Tl3PbF5 in P4/nmm, No. 129 was studied in r²SCAN+rVV10, where its total magnetic moment equals 0.00 μB/formula unit.
BaCu2SiTe4 in I-42m, No. 121 was studied in r²SCAN+rVV10, where its total magnetic moment equals 0.00 μB/formula unit.
Within r²SCAN+U, MnCrF6 in C2/c, No. 15 (remark: the magnetic order is undecided) is found to have a total magnetic moment of 0.00 μB/formula unit.
Ag2Ta4O11 in R-3c, No. 167 was studied in r²SCANh, where its total magnetic moment equals 0.00 μB/formula unit.